Simulation summary

trigonal Si5C3Ge2 (P3m1) / optB88-vdW / cell volume 140.8 Å³ / number of atoms in the cell 10 / volume per atom 14.08 Å³
orthorhombic intermetallic Pr2Co2Al (Immm) / r2SCAN meta-GGA / unit cell volume 209.9 Å³ / number of formula units Z 2
MgMoSe4 (P2/c) / r2SCAN meta-GGA / unit cell volume (Z = 2) 282.9 Å³
tetragonal intermetallic TaAgPdCu (P4/nmm) / GGA-PBEsol / cell volume V (8 atoms) 119.0 Å³
rhombohedral zinc cadmium tin oxide (ZnCdSn2O6) (R3) / GGA-PBE / conventional cell volume (hexagonal axes) 380.7 Å³ / number of atoms in the cell 30 / volume per atom 12.69 Å³
orthorhombic tantalum silicide (TaSi) (Pnma) / r2SCAN meta-GGA / cell volume 121.5 Å³ / number of atoms in the cell 8
triclinic GdPSe2S2 (P-1) / r²SCAN+rVV10 / volume of the conventional unit cell 302.3 Å³ / number of atoms in the cell 12
orthorhombic lithium tantalum bismuth oxide (Li6TaBiO8) (Fmm2) / HSE06 hybrid DFT / unit cell volume (Z = 8) 1246 Å³ / volume per atom 9.732 Å³
Ca2Fe4B4ON (Cmmm) / r2SCAN meta-GGA / unit cell volume (Z = 2) 255.5 Å³
orthorhombic ruthenium germanide (RuGe) (Pnma) / HSE06 hybrid DFT / unit cell volume (Z = 4) 115.7 Å³
KYHf2O6 (Amm2) / GGA-PBEsol / conventional cell volume (20 atoms) 271.2 Å³ / volume per atom 13.56 Å³
SrIrCuZn (R3m) / HSE06 hybrid DFT / conventional cell volume (hexagonal axes, Z = 3) 257.7 Å³
rhombohedral In2Sc2BN5 (R3m) / HSE06 hybrid DFT / unit cell volume (hexagonal axes, Z = 3) 317.6 Å³
CsRb(SeH)2 (I4/m) / r²SCAN+rVV10 / unit cell volume (24 atoms) 629.0 Å³ / volume per atom 26.21 Å³
TaMnCoAl (F-43m) / GGA-PBE / volume of the unit cell 210.6 Å³ / number of atoms in the cell 16 / volume per atom 13.16 Å³
Ir5Pt (P4/mmm) / MS-B86bl / unit-cell volume 84.72 Å³ / number of formula units Z 1
trigonal magnesium sulfide (P3m1) / r2SCAN meta-GGA / conventional cell volume (Z = 10) 451.6 Å³
monoclinic PbAg2SiF8 (P2/m) / r2SCAN meta-GGA / unit cell volume 171.1 Å³ / number of atoms in the cell 12
cubic intermetallic MnNi15 (Pm-3m) / SevenNet-l3i5 (machine-learned potential) / conventional cell volume 173.9 Å³ / number of atoms in the cell 16
cubic calcium cadmium oxide (Ca3CdO4) (Pm-3m) / vdW-DF3-opt1 / conventional cell volume 106.9 Å³ / number of formula units Z 1
monoclinic lanthanum palladium phosphide (La3Pd7P4) (C2/m) / r2SCAN meta-GGA / cell volume V (28 atoms) 520.8 Å³
rhombohedral lithium chromium ruthenium oxide (LiCr2RuO6) (R3) / r2SCAN meta-GGA / cell volume V (hexagonal axes) 291.6 Å³ / number of atoms in the cell 30
ScIr2Al (Fm-3m) / GGA-PBEsol / cell volume V (16 atoms) 235.2 Å³
Y3S2 (R-3m) / r2SCAN meta-GGA / volume of the conventional unit cell (hexagonal axes) 361.9 Å³ / number of atoms in the cell 15 / volume per atom 24.13 Å³
orthorhombic potassium molybdate (Pnma) / r2SCAN meta-GGA / unit cell volume 525.6 Å³ / number of atoms in the cell 28
cubic rhodium dihydride (Fm-3m) / r2SCAN meta-GGA / cell volume 81.00 Å³ / number of atoms in the cell 12
triclinic K16Na16Te16SeO47 (P1) / r2SCAN meta-GGA / cell volume V (Z = 1) 1837 Å³
rhombohedral scandium barium tin oxide (Sc2BaSnO6) (R3) / DFT-LDA / volume of the unit cell (hexagonal axes, 30 atoms) 389.1 Å³
BaSrHfZrO6 (C2/c) / GGA-PBE / cell volume 579.9 Å³ / number of atoms in the cell 40
orthorhombic Ag2Ir2Ca3SrN2 (Pmma) / r²SCAN+SOC / conventional cell volume 400.6 Å³ / number of atoms in the cell 20
hexagonal magnesium nickel arsenide (MgNi6As4) (P-6m2) / r2SCAN meta-GGA / unit cell volume 146.5 Å³ / number of atoms in the cell 11 / volume per atom 13.32 Å³
monoclinic Tl8Hg4TeSeO2 (C2/m) / GGA-PBEsol / conventional cell volume 889.6 Å³ / number of atoms in the cell 32